Calculated properties

## orthorhombic Zr₂TiS₃Cl₃ (Pmmn, No. 59)
r²SCAN+rVV10 results
net spin moment: 0.00 μB per atom